Li₂Mo₃N₆Ni (P6₃/mcm, #193), (11-22) surface | r²SCAN | E_vac − EF: 5.17 eV
YAlGe (Cmcm), (130) surface | r²SCAN | E_vac − EF: 3.95 eV
Co₈Fe (I4/mmm, #139), (100) surface, 14.8 Å thin film | optPBE-vdW | E_vac − EF: 4.65 eV
Al₂MnSi (P6₃/mmc, #194), (0001) surface, Al termination above MnSi | r²SCAN | E_vac − EF: 3.70 eV
Nb₃Ti₄ (I4/mmm, #139), (110) surface, 11.5 Å thin film | GGA-PBEsol | E_vac − EF: 4.57 eV
ThCr2Si2-type Ir₂Si₂Y, (001) surface | r²SCAN | E_vac − EF: 2.84 eV
Ag₂NiO₄Rh (P2/m, #10), (100) surface, O termination above AgNi | r²SCAN | E_vac − EF: 5.29 eV
CPtTi₃ (R-3c, #167), (10-14) surface | r²SCAN | E_vac − EF: 2.78 eV
AsCrRh (P-62m, #189), (10-10) surface, Cr termination above As | r²SCAN | E_vac − EF: 4.29 eV
BaGe₂Ni₄Sr (P-6m2, #187), (10-11) surface, Ge termination above Ni | r²SCAN | E_vac − EF: 3.74 eV
HgLaRh (Cmcm, #63), (010) surface | r²SCAN | E_vac − EF: 4.26 eV
GdIr2 (Fd-3m), (100) surface, ending in half a plane of Gd over 2 Ir | r²SCAN | E_vac − EF: 3.73 eV